First-principles data

When SrLaPt8B2 (P6/mmm, hexagonal) is calculated with DFT-r2SCAN, the product of resistivity and electron mean free path along the least favourable axis is 27.8 ×10⁻¹⁶ Ω m².

We ran DFT-r2SCAN on V3GaC (Cmcm, orthorhombic) and found that its product of resistivity and electron mean free path along the least favourable axis is 28.3 ×10⁻¹⁶ Ω m².

We ran DFT-r2SCAN on Ba2PdPt3In4 (P-4m2, tetragonal) and found that its product of resistivity and electron mean free path along the least favourable axis is 43.0 ×10⁻¹⁶ Ω m².

We ran DFT-r2SCAN on Ta2NbIr (Ama2, orthorhombic) and found that its product of resistivity and electron mean free path along the least favourable axis is 17.7 ×10⁻¹⁶ Ω m².

When Cu2Au5Si (Cmcm) is calculated with DFT-r2SCAN, the product of resistivity and electron mean free path along the least favourable axis is 17.2 ×10⁻¹⁶ Ω m².

We ran DFT-r2SCAN on V3Cr3B8 (Pmm2, orthorhombic) and found that its product of resistivity and electron mean free path along the least favourable axis is 25.1 ×10⁻¹⁶ Ω m².

When ScRhGa2 (Cmcm, orthorhombic) is calculated with DFT-r2SCAN, the product of resistivity and electron mean free path along the least favourable axis is 13.2 ×10⁻¹⁶ Ω m².

When CaAgAl4 (C2/m) is calculated with DFT-r2SCAN, the product of resistivity and electron mean free path along the least favourable axis is 20.4 ×10⁻¹⁶ Ω m².

When LaSc3Au2 (Pmc21, orthorhombic) is calculated with DFT-r2SCAN, the product of resistivity and electron mean free path along the least favourable axis is 46.0 ×10⁻¹⁶ Ω m².

When Chevrel phase EuMo6S8 is calculated with DFT-r2SCAN, the product of resistivity and electron mean free path along the least favourable axis is 54.1 ×10⁻¹⁶ Ω m² and the transport spin polarization is -19 %.

We ran DFT-r2SCAN on BaMg2PtGe (I4mm, tetragonal) and found that its product of resistivity and electron mean free path along the least favourable axis is 27.7 ×10⁻¹⁶ Ω m².

We ran DFT-r2SCAN on Ti5Nb2Rh (Fmm2) and found that its product of resistivity and electron mean free path along the least favourable axis is 9.76 ×10⁻¹⁶ Ω m².

We ran r2SCAN+rVV10 on Ga2CrTe4 (P-3m1, trigonal) and found that its product of resistivity and electron mean free path along the least favourable axis is 57.0 ×10⁻¹⁶ Ω m² and its transport spin polarization is 11 %.

We ran DFT-r2SCAN on DyRuSi (Pnma, orthorhombic) and found that its product of resistivity and electron mean free path along the least favourable axis is 29.1 ×10⁻¹⁶ Ω m².

We ran DFT-r2SCAN on BaCo2Si2 (I4/mmm, tetragonal) and found that its product of resistivity and electron mean free path along the least favourable axis is 30.4 ×10⁻¹⁶ Ω m².

When Sc8PSe3S3 (R-3m, rhombohedral) is calculated with DFT-r2SCAN, the product of resistivity and electron mean free path along the least favourable axis is 48.7 ×10⁻¹⁶ Ω m².